[SOGGA] Ruddlesden-Popper Ba2ZrO4 (I4/mmm): conventional cell volume = 230.5 Å³, number of atoms in the cell = 14
[r2SCAN+rVV10] NaHgAs (P-62m): conventional cell volume = 199.4 Å³, number of formula units Z = 3
[MACE-MPA-0 (machine-learned potential)] Ba4PtTeI2 (P2/m): conventional cell volume = 344.6 Å³, number of atoms in the cell = 8
[Stillinger-Weber (force field)] ordered HgS0.6Se0.4 (Cm): conventional cell volume (20 atoms) = 525.5 Å³, volume per atom = 26.28 Å³
[DFT (PBE)] CoCuAl2 (Pmc21): conventional cell volume (8 atoms) = 101.9 Å³, volume per atom = 12.74 Å³
[DFT (r2SCAN)] Y2NiCu3 (Pmm2): conventional cell volume (6 atoms) = 107.3 Å³
[r2SCAN+D3] Pr3Ga3Ge2O10S3 (P-62c): conventional cell volume (Z = 2) = 648.1 Å³
[DFT (r2SCAN)] CsSnBi (P63mc): conventional cell volume = 264.6 Å³, number of atoms in the cell = 6, volume per atom = 44.09 Å³
[DFT (r2SCAN)] SrCuMg(PO4)2 (P-1): conventional cell volume (26 atoms) = 301.1 Å³, volume per atom = 11.58 Å³
[hybrid DFT (HSE06)] hexagonal cadmium(II) sulfide: conventional cell volume (4 atoms) = 102.2 Å³
[OFR2] VSi (P213): conventional cell volume = 103.9 Å³, number of atoms in the cell = 8, volume per atom = 12.98 Å³
[DFT (r2SCAN)] Ca3Ni8Ag (Cm): conventional cell volume = 358.1 Å³, number of formula units Z = 2
[r2SCAN+SOC] NbWB (Cmcm): conventional cell volume = 155.0 Å³, number of formula units Z = 4
[DFT (PBEsol)] Mg4RuCu3 (P4/mmm): conventional cell volume (Z = 1) = 119.0 Å³
[DFT (PBEsol)] V2Pt3Zn (P4/mmm): conventional cell volume (Z = 1) = 83.18 Å³
[DFT (r2SCAN)] Zn17V6O32 (P-1): conventional cell volume (55 atoms) = 594.6 Å³
[SevenNet-0 (machine-learned potential)] W5Ge3 (P63/mcm): conventional cell volume (Z = 2) = 251.2 Å³
[vdW-DF2] titanium oxybromide (Pmmn): conventional cell volume = 121.4 Å³, number of atoms in the cell = 6
[PET-MAD-S 1.6 (machine-learned potential)] WNi3Zn2 (P4/mmm): conventional cell volume = 72.29 Å³, number of atoms in the cell = 6
[HISS] lithium nitride (Pm-3m): conventional cell volume (4 atoms) = 56.53 Å³
[DFT (PBEsol)] MgAu2P (Cmcm): conventional cell volume (Z = 4) = 286.6 Å³
[DFT (PBEsol)] TiTaCu2 (P4/mmm): conventional cell volume = 56.83 Å³, number of atoms in the cell = 4, volume per atom = 14.21 Å³
[TPSS] ordered Ge0.25Si0.75 (P3m1): conventional cell volume (4 atoms) = 82.56 Å³, volume per atom = 20.64 Å³
[PET-OMAD-S (machine-learned potential)] Sr6Se3TeS2 (C2/m): conventional cell volume (Z = 2) = 713.1 Å³
[r2SCAN+D4] cesium bromodiiodide (Pnma): conventional cell volume = 706.3 Å³, number of formula units Z = 4
[DFT (PBEsol)] hexagonal perovskite Ba5Ta4O15: conventional cell volume = 338.6 Å³, number of atoms in the cell = 24
[MACE-MPA-0 (machine-learned potential)] VTaO2Se2 (Cmmm): conventional cell volume (12 atoms) = 204.0 Å³, volume per atom = 17.00 Å³
[RPBE] vacancy-ordered double perovskite rubidium hexachlorotellurate (Fm-3m): conventional cell volume = 1342 Å³, number of formula units Z = 4
[DFT (PBEsol)] Co3NiSi8 (Pm-3m): conventional cell volume = 150.8 Å³, number of atoms in the cell = 12
[OFR2] HfNbAl4 (F-43m): conventional cell volume (Z = 4) = 388.6 Å³
[DFT-LDA] Nb4WSi (P4/mcc): conventional cell volume (12 atoms) = 200.0 Å³
[DFT (r2SCAN)] YFeC (P42/mmc): conventional cell volume = 95.76 Å³, number of atoms in the cell = 6, volume per atom = 15.96 Å³